1. Y<sub>3</sub>MgAg (Cmcm, #63): r²SCAN mean Bader basin volume (Y) 23.4 Å³, mean Bader basin volume (Mg) 26.3 Å³, mean Bader basin volume (Ag) 37.6 Å³
2. Ca<sub>2</sub>NF (Fd-3m, #227), Li<sub>Ca</sub>, in the growth that favours it most: r2SCAN with HSE06 band edges (remark: further charges may be stable) formation energy with Fermi level in mid gap 0.78 eV
3. CaLaPd5Si2 (P4/mmm): r²SCAN mean Bader basin volume (Ca) 13.0 Å³, mean Bader basin volume (La) 18.5 Å³, mean Bader basin volume (Pd) 19.8 Å³, mean Bader basin volume (Si) 15.6 Å³
4. single-layer GaSe on a Tl (10-10) electrode: r2SCAN+rVV10 unrelaxed work of separation 0.320 J/m², spacing 3.114 Å, work function of the contact 3.667 eV, change of vacuum level on adding the sheet 0.193 eV
5. PrSi (Pnma, #62): r²SCAN elastic constant (C44) 50.1 GPa, elastic constant (C55) 49.1 GPa, elastic constant (C66) 72.2 GPa
6. Au2TiTe3 (C2/m): r2SCAN+rVV10 elastic constant (C44) 21.0 GPa, elastic constant (C55) 25.0 GPa, elastic constant (C66) 10.8 GPa, elastic constant (C15) 9.1 GPa, elastic constant (C25) 7.3 GPa, elastic constant (C35) 9.9 GPa
7. Ir (111)/Ta<sub>2</sub>C (0001) interface: r2SCAN+rVV10 spacing 2.25 Å
8. YPt2Zn2 (I4/mmm): r²SCAN unscreened plasma energy of free electrons 5.60 eV, least unscreened plasma energy over polarisations 5.52 eV, lowest plasmon 11.94 eV, plasmonic quality −ε1/ε2 at 633 nm 0.29, sunlight absorbed by an opaque piece 34 %, daylight through a 10 nm film 33 %
9. ZnSnBi<sub>2</sub> (I-42d, #122), +1.5% uniaxial strain along [001], other dimensions held: PET-OMat-S (machine-learned potential) energy relative to the unstrained cell 1.344 meV/atom, uniaxial stress, positive in tension 0.756 GPa
10. Ca<sub>3</sub>UO<sub>6</sub> (R-3, #148), at 300 K: r²SCAN median free path (heat carriers) 56 nm, median speed (heat carriers) 2.7 km/s, median lifetime (heat carriers) 19 ps
11. KAgTcBr<sub>6</sub> (P-31c, #163): r2SCAN+rVV10 field gradient Vzz (Tc) -0.20 ×10²¹ V/m², field gradient's asymmetry (Tc) 0.01, quadrupole coupling size (Tc) 0.636 MHz, highest NQR line (Tc) 0.106 MHz, field gradient Vzz (Br) 31.5 ×10²¹ V/m², field gradient's asymmetry (Br) 0.31
12. C<sub>16</sub>H<sub>13</sub>Br<sub>4</sub>N (P-1, #2): HSE06 calculated least direct gap 3.44 eV, calculated band gap with spin-orbit coupling 3.39 eV
13. I41/a SrMoO4(001) on P-4m2 InGaP2(001) [zincblende (100)]: r2SCAN+rVV10 work of separation 0.85 J/m², shortest distance across 2.06 Å, interface dipole -1.04 eV
14. Ta<sub>4</sub>NiRh (I422, #97): r²SCAN states at the Fermi level per eV per atom of its element (Ta 5d) 0.82, states at the Fermi level per eV per atom of its element (Ni 3d) 0.34, states at the Fermi level per eV per atom of its element (Rh 4d) 0.24
15. Hf<sub>4</sub>FeP (P4/mcc, #124): r²SCAN resistivity times mean free path along worst axis 28.3 ×10⁻¹⁶ Ω m², spin polarisation of current 13 %
16. Ba<sub>2</sub>Sr<sub>2</sub>BeO<sub>5</sub> (Immm, #71): r²SCAN net moment 0.00 μB per atom
17. BaRh<sub>3</sub>Cu<sub>2</sub> (P6/mmm, #191): r²SCAN electrons per atom (filled shells, Ba 5p) 6.0, band centre from the Fermi level (filled shells, Ba 5p) -12.44 eV, electrons per atom (filled shells, Rh 4d) 8.4, band centre from the Fermi level (filled shells, Rh 4d) -1.99 eV, electrons per atom (filled shells, Cu 3d) 9.7, band centre from the Fermi level (filled shells, Cu 3d) -2.68 eV
18. MgScGaS4 (Pnma), Mg 2p core level, reference: magnesium, in space group 194: r²SCAN binding energy from the valence band top 49.71 eV, binding energy shift 0.21 eV, initial state part of the shift -1.24 eV, screening part of the shift 1.45 eV
19. Sr<sub>4</sub>Bi<sub>2</sub>O (I4/mmm, #139), Sr diffusion via vacancies, ion charge: 2, path: the easiest: HSE06 on a learned potential's paths migration barrier 0.83 eV
20. CaAc<sub>2</sub>RhO<sub>6</sub> (P2<sub>1</sub>/c, #14): r²SCAN volume 14.2 Å³ per atom
21. Li<sub>2</sub>PdSe<sub>2</sub> (Cmc2<sub>1</sub>, #36): r²SCAN hole mass (along c) 0.70 m_e, hole mass (along a) 1.6 m_e, hole mass (along b) 1.8 m_e
22. Y<sub>8</sub>RhZn<sub>2</sub> (C2/m, #12): r²SCAN magnetisation 0.013 T, spin polarisation at Fermi level 0.0 %
23. monoclinic SrBiO<sub>3</sub>: r²SCAN band gap's slope at 300 K (by vibrations at a fixed lattice) -0.34 meV/K, band gap's zero point shift (by vibrations at a fixed lattice) -254 meV, band gap's shift at 300 K (by vibrations at a fixed lattice) -292 meV
24. LiMnV(PO<sub>4</sub>)<sub>2</sub>F<sub>2</sub> (P1, #1): r2SCAN+U volume 11.4 Å³ per atom
25. tetragonal YSi<sub>2</sub> (001) on top of BaO (100): r2SCAN+rVV10 shortest distance across 1.85 Å, interface dipole 3.59 eV
26. La2Ru4Ge3P (P4mm): r²SCAN colour CIELAB (L*) 73, colour CIELAB (a*) -2, colour CIELAB (b*) 5, colour CIELAB (C*) 6
27. C<sub>16</sub>H<sub>16</sub>CuN<sub>4</sub>O<sub>8</sub> (P-1, #2): r2SCAN+rVV10 mean Bader basin volume (N) 13.9 Å³, mean Bader basin volume (H) 3.9 Å³, mean Bader basin volume (Cu) 9.3 Å³, mean Bader basin volume (C) 8.9 Å³, mean Bader basin volume (O) 16.6 Å³
28. WCoNi2 (I4/mmm): r²SCAN energy of formation 0.03 eV per atom
29. Rb<sub>3</sub>La<sub>3</sub>HfS<sub>8</sub> (R-3m, #166): r2SCAN+rVV10 shifted to the HSE06 gap onset of direct absorption at 1 per μm 3.28 eV, calculated onset above band gap 0.26 eV, onset of direct absorption at 10 per μm 3.66 eV, direct absorption at 589 nm 0.00 per μm, efficiency of an ideal solar cell 0.5 μm thick by direct absorption 2.7 %
30. BaSrCaAu2 (C2/m): r²SCAN quadrupole coupling size (Sr) 21.2 MHz, highest NQR line (Sr) 3.45 MHz, field gradient Vzz (Ca) -1.10 ×10²¹ V/m², field gradient's asymmetry (Ca) 0.39, quadrupole coupling size (Ca) 1.08 MHz, highest NQR line (Ca) 0.228 MHz
31. K2AgAuTe2 (C2/m): LDA mean electron mass 0.33 electron masses
32. Y<sub>4</sub>GaTe<sub>2</sub>S (P2/m, #10): r2SCAN+rVV10 unscreened plasma energy of free electrons 3.22 eV, least unscreened plasma energy over polarisations 2.65 eV, lowest plasmon 15.99 eV, sunlight absorbed by an opaque piece 60 %, daylight through a 10 nm film 50 %, width of hyperbolic range 0.00 eV